DFT results

Formula & Symmetry & Theory & Hill shear modulus [GPa] & VRH Young's modulus [GPa] & Second-order elastic constant C$_{11}$ [GPa] & Second-order elastic constant C$_{12}$ [GPa] & Second-order elastic constant C$_{13}$ [GPa] \\
\hline
PbAg$_{2}$S$_{2}$ & P$\bar{3}$m1 & DFT (PBEsol) & 21.65 & 58.94 & 99.68 & 58.29 & 55.41 \\